First-principles data

LiSbS2 (R-3m) / PET-OMat-S+D3(BJ) (machine-learned potential) / unit cell volume (hexagonal axes) 233.5 Å³ / number of formula units Z 3
Pt2Se3Te (P1) / rVV10 / volume of the conventional unit cell (6 atoms) 137.9 Å³ / volume per atom 22.98 Å³
monoclinic intermetallic MnCoGa2 (P21/c, monoclinic) / r²SCAN / volume of the unit cell 222.7 Å³ / number of formula units Z 4
Ba2YTaO6 (I4/m) / r²SCAN / unit cell volume (20 atoms) 301.8 Å³ / volume per atom 15.09 Å³
cubic BiCoS (bismuth cobalt sulfide) (P213, cubic) / r2SCAN+rVV10 / unit cell volume (12 atoms) 208.9 Å³
rhombohedral Cs3PdS2 (cesium palladium sulfide) (R-3c, rhombohedral) / r2SCAN+rVV10 / unit-cell volume (hexagonal axes, 36 atoms) 1397 Å³
NiRe2O8 (P-3m1) / rVV10 / volume of the conventional unit cell 170.6 Å³ / number of atoms in the cell 11
trigonal intermetallic FeCo2NiAl2 (P-3m1, trigonal) / r²SCAN / conventional cell volume (6 atoms) 69.66 Å³
trigonal cesium tellurite (Cs2TeO3) (P-3, trigonal) / r²SCAN / unit cell volume (12 atoms) 319.6 Å³ / volume per atom 26.63 Å³
tetragonal intermetallic SrPdZnGa2 (I-4m2, tetragonal) / PET-OMAD-S (machine-learned potential) / conventional cell volume (Z = 2) 196.7 Å³ / volume per atom 19.67 Å³
rhombohedral Na4SrP2 (sodium strontium phosphide) (R-3m, rhombohedral) / r2SCAN+SOC / conventional cell volume (hexagonal axes) 499.1 Å³ / number of formula units Z 3
C15 Al2Sc / MACE-MPA-0 (machine-learned potential) / cell volume 438.9 Å³ / number of formula units Z 8 / volume per atom 18.29 Å³